r²SCAN run on Ag1 O6 Sb1 W1 (space group Ima2) finished: total spin moment = 0.00 μB/formula unit
rVV10 run on titanium manganese telluride (Ti2MnTe6) (space group C2/m) finished: net moment = 3.09 μB/formula unit
PBEsol run on Ta3Fe5 (space group Cmmm) (remark: another spin order may be lower) finished: magnetic moment = 3.42 μB per formula unit
r²SCAN run on La4Pt3Ga (space group Pmm2) finished: net magnetic moment = 0.00 μB/formula unit